Simulation summary

compound & space group & case & functional & remark & thermopower at 600 K for a doping level of 1e+18 cm⁻³ [μV K⁻¹] & thermopower at 600 K for a doping level of 1e+19 cm⁻³ [μV K⁻¹] & thermopower at 600 K for a doping level of 1e+20 cm⁻³ [μV K⁻¹] & thermopower at 600 K for a doping level of 1e+21 cm⁻³ [μV K⁻¹] \\
\hline
tetragonal AgHg$_{2}$InS$_{4}$ & I$\bar{4}$2m, #121 & hole carriers & HSE06 with spin–orbit coupling & - & 657 & 460 & 272 & 113 \\
NaVO2F2 & P21 & electrons & HSE06 with spin–orbit coupling & - & -810 & -612 & -413 & -212 \\
HgZnO2 & R-3m & holes & r2SCAN with spin–orbit coupling & The undoped crystal's own electrons and holes change the coefficient by 10 μV/K or more up to 10¹⁸ per cm³ at 900 K, and the second set's often at heavier doping and lower temperature too. Those values hang on the gap, and on giving electrons and holes the same relaxation time. r2SCAN usually makes a gap too narrow. HSE06 gives these bands a gap of 2.28 eV & 816 & 618 & 420 & 225 \\
trigonal SnP$_{3}$O$_{9}$ & P312, #149 & conduction electrons & HSE06 with spin–orbit coupling & - & -608 & -410 & -217 & -41 \\
γ-Ba$_{4}$Ta$_{2}$O$_{9}$ & P6$_{3}$/m, #176 & hole carriers & r2SCAN with spin–orbit coupling & The holes are so heavy that they may hop rather than move in bands, which the calculation assumes & 804 & 606 & 407 & 208 \\
rhombohedral Sr$_{2}$Mg(BO$_{3}$)$_{2}$ & R$\bar{3}$m, #166 & hole carriers & HSE06 with spin–orbit coupling & - & 640 & 442 & 249 & 93 \\
monoclinic magnesium chloroaluminate & C2/c, #15 & hole carriers & r2SCAN with spin–orbit coupling & The holes are so heavy that they may hop rather than move in bands, which the calculation assumes & 810 & 612 & 414 & 215 \\
monoclinic calcium dioxide & C2/c, #15 & hole carriers & HSE06 with spin–orbit coupling & - & 652 & 454 & 261 & 111 \\